r²SCAN+U predicts that monoclinic MnGeO3 (1 3 0) has a surface energy per unit area of 0.8 J/m2. HSE06 hybrid DFT gives the (10-11) surface of Sc2Se [P63/mmc] (8.9 Å film) (remark: doubtful: it includes the strain energy of another functional's geometry) a surface energy per unit area of 0.9 J/m2. r2SCAN meta-GGA gives rhombohedral AlLiK2F6 (11-20) (terminated by 2 F, with K2LiAlF2 beneath) a surface energy per unit area of 0.5 J/m2. r2SCAN meta-GGA predicts that the (01-11) surface of Pt7Al3O6 (platinum aluminum oxide) [P-3m1, trigonal] has a surface energy per unit area of 1.6 J/m2.